DFT results

GaAl₂C (P6₃/mmc) | r²SCAN | plasma energy 5.6 eV | root mean square Fermi speed 1.05 ×10⁶ m/s | coupling weighted logarithmic mean phonon energy 11 meV | coupling weighted root mean square phonon energy 19 meV | lambda times mean square phonon energy 240 meV² | phonon energy below which half of lambda lies 8.6 meV
Sr2Ca2Mg (I4/mmm) | r²SCAN | plasma energy 3.6 eV | root mean square Fermi speed 0.42 ×10⁶ m/s | coupling weighted logarithmic mean phonon energy 10 meV | coupling weighted root mean square phonon energy 13 meV | lambda times mean square phonon energy 43 meV² | phonon energy below which half of lambda lies 12 meV
Ti₃NiAl₂N (Fd3̄m) | r²SCAN | plasma energy 1.6 eV | root mean square Fermi speed 0.22 ×10⁶ m/s | states of both spins at Fermi level 0.27 per eV per atom | electron phonon coupling lambda 0.18 | transport electron phonon coupling 0.18 | phonon energy below which half of the transport coupling lies 30 meV
η-TiNi3 (P63/mmc) | r²SCAN | plasma energy 2.0 eV | root mean square Fermi speed 0.31 ×10⁶ m/s | states of both spins at Fermi level 0.18 per eV per atom | electron phonon coupling lambda 0.08 | transport electron phonon coupling 0.09 | phonon energy below which half of the transport coupling lies 26 meV
NbW₅ (Cmmm) | r²SCAN | plasma energy (a) 6.9 eV | plasma energy (b) 6.8 eV | plasma energy (c) 6.8 eV
TaW (Cmmm) | PBEsol + SOC | plasma energy (a) 7.7 eV | plasma energy (b) 7.8 eV | plasma energy (c) 7.5 eV
Li2IrSi3 (P63/mmc) | PBEsol + SOC | plasma energy 3.9 eV | root mean square Fermi speed 0.55 ×10⁶ m/s | coupling weighted logarithmic mean phonon energy 24 meV | coupling weighted root mean square phonon energy 30 meV | lambda times mean square phonon energy 460 meV² | phonon energy below which half of lambda lies 25 meV
Zr₃Hg (Pm3̄n) | r²SCAN | plasma energy 3.6 eV | root mean square Fermi speed 0.38 ×10⁶ m/s | states of both spins at Fermi level 0.72 per eV per atom | electron phonon coupling lambda 0.33 | transport electron phonon coupling 0.31 | phonon energy below which half of the transport coupling lies 16 meV